{"formula": "Cu2InGaTe2Se2", "sg": "C2", "case": "vacant copper site (Va_Cu)", "xc": "a hydrogen-like model (on r2SCAN+rVV10's band mass)", "remark": "a hydrogen-like estimate", "defect acceptor ionization energy E_A − E_V calculated with HSE06 [eV]": 0.03, "distance of the deepest charge transition level from the closer band edge, calculated with HSE06 [eV]": 0.03}